Computed values

At the r2SCAN+rVV10 level, glassy Ge₄₄As₈Te₁₇Se₃₁ (at.%) (remark: a learned potential made the glass; its conductivities tend to be high) shows a Cahill-Pohl minimum thermal conductivity at 300 K of 0.34 W/m·K, a Cahill minimum lattice thermal conductivity κ_min at high temperature of 0.35 W/m·K, a longitudinal speed of sound of 2.73 km s⁻¹ and a shear sound velocity of 1.52 km s⁻¹. According to DFT-r2SCAN, Mg₆Pd₂Pt [P3̄m1] has an optical reflectivity R at 450 nm of 61 %, an optical reflectivity R at 550 nm of 66 %, an optical reflectivity R at 633 nm of 69 % and an optical reflectivity R at 650 nm of 69 %. According to r2SCAN+rVV10, HfS₂(0001) (P3̄m1) covered by Hf₅Si₃(101̄1) (P6₃/mcm) has a minimum atom–atom distance between film and substrate of 2.46 Å and a dipole-induced potential shift at the interface of -1.50 eV. At the DFT-HSE06 level, PbCd₃SeTe₃ [Pmm2] shows an effective mass of electrons of 0.27 m₀. According to r2SCAN+rVV10, Ba₃Sb₂ (tribarium diantimonide) [R3̄c] has a Sb quadrupolar coupling constant CQ (absolute value) of 25.3 MHz and a highest zero-field quadrupole resonance frequency of the Sb nuclei of 7.58 MHz. At the MACE-MPA-0 (machine-learned potential) level, Sr₂SbBr [P4/mmm] shows a G_Hill of 16.71 GPa, a modulus of elasticity (Hill average) of 42.87 GPa, an elastic modulus C11 of 45.48 GPa, an elastic modulus C12 of 31.08 GPa, an elastic modulus C13 of 13.24 GPa and an elastic modulus C33 of 93.96 GPa. According to DFT-HSE06, NaBaAgSnS4 [I-4] has a calculated Eg of 2.26 eV. According to DFT-r2SCAN, Bi2GaTaO7 [Imma] has a bulk/shear modulus ratio of 2.43, a compressional wave velocity of 5.55 km s⁻¹, a speed of sound (transverse waves) of 2.86 km s⁻¹, a Debye velocity of 3.20 km s⁻¹, a characteristic Debye temperature Θ of 407 K and a minimum lattice thermal conductivity κ_min of 1.1 W/m·K. According to optB86b-vdW, MgSc₃O [Cmcm] has a N(E) within ~0.2 eV of EF of 0.799 states/eV per atom. At the BLYP level, AgSbSe₂S [Cmc2₁] (remark: doubtful: it includes the strain energy of another functional's geometry) shows an E_mix (ref. AgSbSe₃ and AgSbS₃, both Cmcm) of 9.291 meV per atom. At the DFT-r2SCAN level, In₆Ga₂Bi [C2/m] shows an ε″ (interband, 3 eV) of 7.8 and an ε″ (interband, 5 eV) of 1.7. According to DFT-r2SCAN, Sm₃TbO₆ [R3̄] has a nearest-neighbour Tb–O distance of 2.26 Å and a nearest-neighbour Sm–O distance of 2.28 Å. According to DFT-PBEsol, AcLuO₂Se [C2/m] has a G_Hill of 51.18 GPa, a modulus of elasticity (Hill average) of 131.5 GPa, a maximum zone-centre phonon frequency ω_max of the modelled cell of 504.4 cm-1, an E_mix (ref. Ac₂O₂Se and Lu₂O₂Se, both P3̄m1) of 62.98 meV per atom, a νH of 0.285 and a longitudinal wave velocity of the polycrystalline aggregate of 4.358 km s⁻¹. According to r2SCAN+rVV10, Tl2AgPdCl6 [I4/m] has a DOS at EF with SOC of 0.21 per eV per atom. According to DFT-r2SCAN, Lu₃Ni₂Ge₃ [Cmcm] has a mean Lu Bader volume of 14.9 Å³, a mean Ni Bader volume of 16.2 Å³ and a mean Ge Bader volume of 21.7 Å³. At the DFT-r2SCAN level, LaPtCu [P-6m2] shows a shear modulus μ of 17.2 GPa, a modulus of elasticity of 48.6 GPa, a Poisson's ratio σ of 0.42, a D_calc of 10.2 g/cm^3, a bulk modulus of 92.4 GPa and a universal anisotropic index of 1.7.